compound & space group & case & theory & remark & result \\
\hline
RhPtAl2 & P4/mmm & - & LAK & - & DOS near EF (about ±0.2 eV) 0.252 states/eV per atom; avg. Fermi velocity vF 8.647 10⁵ m/s \\
CaAg4Sb2 & R-3m & - & r²SCAN+rVV10 & - & DOS near EF (about ±0.2 eV) 0.146 states/eV per atom \\
Cu3AsSe4 & P-43m & at 0.5 GPa & PBEsol+D3(BJ) & - & DOS near EF (about ±0.2 eV) 0.358 states/eV per atom \\
GaSn2Sb & I-42d & (110) surface, 6.7 Å film & optB88-vdW & - & DOS near EF (about ±0.2 eV) 0.259 states/eV per atom \\
Ti4O & Pm-3m & on the lattice of Zr4O & r²SCAN+rVV10 & - & DOS near EF (about ±0.2 eV) 0.846 states/eV per atom \\
VWRhNi & Pmmm & - & HSE & - & DOS near EF (about ±0.2 eV) 0.433 states/eV per atom; avg. Fermi velocity vF 6.247 10⁵ m/s; isotropic shear modulus μ (Hill approximation) 127.9 GPa; VRH Young's modulus 332.7 GPa; Poisson's ratio (Voigt–Reuss–Hill average) 0.300; longitudinal wave speed cL in a polycrystal 5.957 km/s \\
ZnAuYLa & P4mm & - & WC & - & DOS near EF (about ±0.2 eV) 0.866 states/eV per atom; avg. Fermi velocity vF 3.065 10⁵ m/s \\
Rh2TaB4 & Immm & +0.75% uniaxial strain along [001] & r²SCAN & - & DOS near EF (about ±0.2 eV) 0.209 states/eV per atom; total energy per atom referenced to zero strain 0.738 meV atom⁻¹; uniaxial stress (tension positive) 3.345 GPa \\
IrCoLa & Imma & at 20 GPa & BLYP & - & DOS near EF (about ±0.2 eV) 1.007 states/eV per atom \\
Zr2HfN & C2 & +1% uniaxial strain along [100], other dimensions held & r²SCAN & - & DOS near EF (about ±0.2 eV) 0.447 states/eV per atom; total energy per atom referenced to zero strain 1.377 meV atom⁻¹; uniaxial stress (tension positive) 2.387 GPa \\
Cu2In & Cmcm & +1.5% biaxial strain in the (001) plane & DFT-LDA & - & DOS near EF (about ±0.2 eV) 0.264 states/eV per atom; total energy per atom referenced to zero strain 2.482 meV atom⁻¹; average in-plane stress (tensile positive) 1.930 GPa \\
MnMgP & P4/nmm & - & DFT-LDA & doubtful: it relaxed to a cell whose proportions differ from the given one's by over 8% & DOS near EF (about ±0.2 eV) 0.720 states/eV per atom; degree of spin polarisation around EF -13.28 %; largest local magnetic moment (spin contribution) 0.344 μB \\